Computed values

crystal, space group, system, functional, result
K₂MgSiO₄, Pca2₁, temperature: 300, "Boltzmann equation in PET-MAD, on a structure that the potential relaxed and DFT didn't", "mean relative phonon linewidth at 300 K (BTE, machine-learning potential) 15.50 %"
magnesium manganese fluoride (Mg₂MnF₆), P4₂/mnm, temperature: 300, "Boltzmann equation in PET-OMat, on a structure that the potential relaxed and DFT didn't", "mean relative phonon linewidth at 300 K (BTE, machine-learning potential) 1.96 %; proportion of lattice thermal conductivity due to interband phonon tunnelling at 300 K (Boltzmann transport, machine-learned interatomic potential) 9.31 %; fraction of the scattering of heat-carrying phonons arising from four-phonon (4ph) processes at 300 K in a Boltzmann transport calculation with a machine learning interatomic potential (MLIP) 8.9 %; mean free path above which phonons carry half of the heat at 300 K (Boltzmann transport, machine-learned potential) 13.8 nm"
K₃NiH₄F, P4/mbm, temperature: 300, "Boltzmann equation in PET-MAD, on a structure that the potential relaxed and DFT didn't", "mean relative phonon linewidth at 300 K (BTE, machine-learning potential) 11.10 %"
cesium barium fluoride (Cs₆BaF₈), Fm-3m, temperature: 300, "Boltzmann equation in PET-MAD, on a structure that the potential relaxed and DFT didn't", "mean relative phonon linewidth at 300 K (BTE, machine-learning potential) 15.05 %"